compound & space group & functional & result \\
\hline
BaPdPbSi$_{2}$ & I4mm, no. 107 & HSE06 hybrid DFT & lowest optical phonon at the zone centre (negative if imaginary) 62.82 cm⁻¹ \\
CaIn2Zn3 & P4/mmm & DFT-LDA & calculated band gap 0.00 eV \\